Computed values

| formula | space group | functional | result |
|---|---|---|---|
| Sr6MgGa2 | Immm | r²SCAN | E_hull 27 meV/atom; E_coh per atom 2.24 eV/atom; DOS(EF) 0.63 per eV per atom; unrenormalized Sommerfeld coefficient γ0 13.32 mJ/(mol K²); density ρ 3.17 g/cm^3 |
| Ag5Al | P-62m | r²SCAN | E_hull 24 meV/atom; E_coh per atom 3.02 eV/atom; DOS(EF) 0.23 per eV per atom; unrenormalized Sommerfeld coefficient γ0 3.30 mJ/(mol K²); density ρ 9.31 g/cm^3 |
| Ti₃MnPd₄ | P4/mmm | r²SCAN | E_hull 38 meV/atom; E_coh per atom 4.72 eV/atom; DOS(EF) 0.83 per eV per atom; unrenormalized Sommerfeld coefficient γ0 15.60 mJ/(mol K²); density ρ 8.48 g/cm^3 |
| Y₃AgAl₃Sn₂ | P-62m | r²SCAN | E_hull 36 meV/atom; E_coh per atom 4.20 eV/atom; DOS(EF) 0.38 per eV per atom; unrenormalized Sommerfeld coefficient γ0 8.01 mJ/(mol K²); density ρ 5.68 g/cm^3; ΔHf (incl. SOC) -0.588 eV/atom |
| Sc₄TiSb₅ | I4/mmm | r²SCAN | E_hull 48 meV/atom; E_coh per atom 4.31 eV/atom; DOS(EF) 0.39 per eV per atom; unrenormalized Sommerfeld coefficient γ0 9.2 mJ/(mol K²); density ρ 5.63 g/cm^3; ΔHf (incl. SOC) -0.962 eV/atom |
| TaFe₄Ir | F-43m | r²SCAN | E_hull 63 meV/atom; E_coh per atom 5.78 eV/atom; DOS(EF) 1.06 per eV per atom; unrenormalized Sommerfeld coefficient γ0 15.00 mJ/(mol K²); density ρ 12.8 g/cm^3; ΔHf (incl. SOC) -0.161 eV/atom |
| Mg₄Ga₃ | P6₃/m | r²SCAN | E_hull 99 meV/atom; E_coh per atom 2.26 eV/atom; DOS(EF) 0.37 per eV per atom; unrenormalized Sommerfeld coefficient γ0 6.02 mJ/(mol K²); density ρ 3.74 g/cm^3 |
| AlRhIrO₆ | P-31c | r²SCAN | E_hull 94 meV/atom; E_coh per atom 5.17 eV/atom; DOS(EF) 0.22 per eV per atom; unrenormalized Sommerfeld coefficient γ0 4.59 mJ/(mol K²); density ρ 7.85 g/cm^3; ΔHf (incl. SOC) -1.495 eV/atom |
| K2SrZnBi2 | Pmc21 | r²SCAN+rVV10 | E_hull 8 meV/atom; E_coh per atom 2.39 eV/atom; DOS(EF) 0.004 per eV per atom; unrenormalized Sommerfeld coefficient γ0 0.054 mJ/(mol K²); density ρ 5.38 g/cm^3; ΔHf (incl. SOC) -0.612 eV/atom |
| Y₂Cu | I4/mmm | r²SCAN | E_hull 49 meV/atom; E_coh per atom 4.16 eV/atom; DOS(EF) 1.09 per eV per atom; unrenormalized Sommerfeld coefficient γ0 7.71 mJ/(mol K²); density ρ 5.25 g/cm^3 |
| La₂PtAu | P2₁/m | r²SCAN | E_hull 0.0 meV/atom; E_coh per atom 5.33 eV/atom; DOS(EF) 0.76 per eV per atom; unrenormalized Sommerfeld coefficient γ0 7.16 mJ/(mol K²); density ρ 10.48 g/cm^3; ΔHf (incl. SOC) -1.085 eV/atom |
| ScTiCu₄ZnAl | P4/mmm | r²SCAN | E_hull 2 meV/atom; E_coh per atom 3.99 eV/atom; DOS(EF) 0.42 per eV per atom; unrenormalized Sommerfeld coefficient γ0 7.84 mJ/(mol K²); density ρ 6.60 g/cm^3 |